DFT results

Formula & Symmetry & Functional & Drude plasma frequency [eV] & √⟨v_F²⟩ [×10⁵ m/s] & ρ0 × λ [×10⁻¹⁶ Ω m²] & ωp,min [eV] & max. plasma freq. [eV] & Product of resistivity and electron mean free path along the most favourable axis [×10⁻¹⁶ Ω m²] \\
\hline
Mo2TeSe3 & Pm & r2SCAN+rVV10 & 0.75 & 2.05 & 195 & 0.50 & 0.91 & 129 \\
Ba4CuAg3 & Pmm2 & r2SCAN meta-GGA & 3.54 & 4.75 & 19.8 & 2.67 & 4.25 & 14.2 \\
Y3PdAl2 & P4/mmm & r2SCAN meta-GGA & 3.39 & 5.31 & 23.6 & 3.04 & 3.55 & 21.5 \\
Ba2GaGe & P21/m & r2SCAN meta-GGA & 0.31 & 1.66 & 920 & 0.26 & 0.38 & 709 \\